FeAl4(PO4)5 (space group P-1) by r2SCAN+rVV10 -> net magnetic moment 0.00 μB per atom
CrB-type niobium monoboride by DFT (PBE) -> lowest optical phonon at the zone centre (negative if imaginary) 220.0 cm⁻¹
hexagonal lanthanum oxysulfide, at 4 GPa by DFT (PBEsol) -> change in volume -3.378 %
Ac2BiI2 (space group P-3m1) by rev-vdW-DF2 -> density 7.03 g/cm³, energy above competing phases 10 meV/atom, states at Fermi level 0.37 per eV per atom